BaGa(BO3)F2 (P63/m), As on F's site by the study of a defect (r2SCAN, along one configuration coordinate) -> FWHM of the defect emission band at room temperature 0.63 eV, Huang-Rhys factor of the defect 17.2